{"formula": "AsMgN4P", "sg": "Cc, No. 9", "xc": "r2SCAN meta-GGA", "Mg-site bond length averaged over the 7 nearest neighbours [Å]": 2.425}